[r2SCAN+rVV10] La₃BiTe₂ in Immm, no. 71 (remark: metallic, and in good metals electrons carry most of the heat): bulk/shear modulus ratio = 1.99, longitudinal sound velocity vL = 3.71 km/s, S-wave velocity VS = 2.04 km/s, average sound velocity = 2.27 km/s, θD = 207 K, minimal lattice thermal conductivity (k_min) = 0.41 W m-1 K-1
[DFT-r2SCAN] La₈CuIn₂ in C2/m, no. 12 (remark: metallic, and in good metals electrons carry most of the heat): bulk/shear modulus ratio = 2.54, longitudinal sound velocity vL = 2.96 km/s, S-wave velocity VS = 1.51 km/s, average sound velocity = 1.69 km/s, θD = 159 K, minimal lattice thermal conductivity (k_min) = 0.33 W m-1 K-1
[DFT-r2SCAN] Sc₅Ge₂Bi in I4/mcm, no. 140 (remark: metallic, and in good metals electrons carry most of the heat): bulk/shear modulus ratio = 1.65, longitudinal sound velocity vL = 5.00 km/s, S-wave velocity VS = 2.89 km/s, average sound velocity = 3.21 km/s, θD = 343 K, minimal lattice thermal conductivity (k_min) = 0.77 W m-1 K-1
[r2SCAN+U] ScCrNbO₆ in P-31c, no. 163: bulk/shear modulus ratio = 3.95, longitudinal sound velocity vL = 7.22 km/s, S-wave velocity VS = 3.14 km/s, average sound velocity = 3.55 km/s, θD = 473 K, minimal lattice thermal conductivity (k_min) = 1.5 W m-1 K-1